1. CsBe4(BO3)3 (Pnma): r²SCAN distance to the convex hull 0.0 meV atom⁻¹, atomization energy per atom 6.31 eV atom⁻¹, theoretical density 3.17 g/cm^3 [observed: density = 3.176 g/cm³ (calculated from X-ray cell, X-ray diffraction)]
2. NpCl4F (I4/m, No. 87): r2SCAN+rVV10 distance to the convex hull 45 meV atom⁻¹, atomization energy per atom 4.04 eV atom⁻¹, theoretical density 4.07 g/cm^3, heat of formation with spin-orbit effects included -2.216 eV atom⁻¹